Computed values

Compound & Space group & Method & Smallest unscreened plasma frequency for any polarisation direction [eV] & Largest plasma energy ħω_p along any direction [eV] & Plasma frequency along the a axis [eV] & Intraband plasma frequency for b-axis polarisation [eV] & ωp (E ∥ c) [eV] & RMS Fermi velocity vF,rms [10⁵ m/s] \\
\hline
rock-salt TiN & Fm-3m & r2SCAN & 7.86 & 7.86 & 7.86 & 7.86 & 7.86 & 7.40 \\